Computed values

1. hexagonal ordered W0.5Mo0.5Se2 (space group P-6m2): r2SCAN+rVV10 isochoric heat capacity CV at T = 50 K 15.3 J/(mol K), isochoric heat capacity CV at T = 100 K 40.5 J/(mol K), isochoric heat capacity CV at T = 200 K 62.4 J/(mol K), isochoric heat capacity CV at T = 298 K 68.7 J/(mol K), isochoric heat capacity CV at T = 600 K 73.2 J/(mol K), isochoric heat capacity CV at T = 1000 K 74.4 J/(mol K)
2. rhombohedral Ba12SrCa6 intermetallic (space group R-3): r2SCAN convex hull distance ΔE_hull 46 meV per atom, cohesive energy 2.00 eV/atom, N(EF) 1.03 per eV per atom, band-structure Sommerfeld coefficient γ_band 46.0 mJ/(mol K²), ρ_calc 2.87 g/cm³
3. Ti4Ir7Ge6 (space group Im-3m): r2SCAN convex hull distance ΔE_hull 30 meV per atom, cohesive energy 6.05 eV/atom, N(EF) 0.27 per eV per atom, band-structure Sommerfeld coefficient γ_band 10.9 mJ/(mol K²), ρ_calc 12.71 g/cm³, formation energy E_f calculated with spin–orbit coupling (SOC) -0.626 eV/atom
4. monoclinic AgSbTeSe (space group Cm): r2SCAN+rVV10 convex hull distance ΔE_hull 80 meV per atom, cohesive energy 2.89 eV/atom, N(EF) 0.018 per eV per atom, band-structure Sommerfeld coefficient γ_band 0.16 mJ/(mol K²), ρ_calc 6.64 g/cm³, formation energy E_f calculated with spin–orbit coupling (SOC) -0.095 eV/atom